Calculated properties

formula	space group	observed	theory	remark	ΔH_f [eV atom⁻¹]
FeCo₄Ga₃	R3̄m	-	MACE-MPA-0 (machine-learned potential)	-	-0.25
GaGe₃	I4̄2d	-	r²SCAN+rVV10	-	0.09
MoCoPt2	Pmma	-	r²SCAN	-	-0.22
Mn2Rh2S5	C2/c	-	r²SCAN+rVV10	-	-0.80
Hf2Zr2C3Bi2	P-3m1	-	PBEsol	-	-0.81
Na3Cd4SbS8	P-43m	-	r²SCAN+rVV10	-	-0.57
VFe₂Ru	F4̄3m	-	r²SCAN	-	-0.14
4Hb-tantalum disulfide	-	TaS2 (hexagonal): formation enthalpy -1.223 eV/atom (298 K)	r²SCAN+D3(BJ)	-	-1.28
Ga₅Al₃P₅As₃	Pm	-	PBEsol+D3	doubtful: it includes the strain energy of another functional's geometry	-0.25
Ta₅VRh₂	P4̄m2	-	r²SCAN	-	-0.34
C₁₂H₁₆Cl₂N₂Si	P1̄	-	r²SCAN+rVV10	-	-0.18
Mg₃Ag₄Ga	R3̄m	-	r²SCAN	-	-0.16